At the r2SCAN level, PtK2O3 (P6_3/mcm, No. 193) shows a hole effective mass in the ab plane of 14 m_0 and a hole effective mass along [001] of 1.1 m_0.

At the r2SCAN level, In2Ca5As6 (Pbam, No. 55) shows a heat of formation of -1.11 eV/atom.

According to r2SCAN+rVV10 with HSE06 band edges, a cubic strontium titanate (100)/hexagonal indium nitride (10-10) junction has a VBO (SrTiO3 relative to InN) of -0.758 eV and a CBO (SrTiO3 relative to InN) of 1.89 eV.

At the r2SCAN level, Zn2Au3Ag2 (Immm, No. 71) shows a bandgap calculated with spin–orbit coupling (SOC) of 0.00 eV.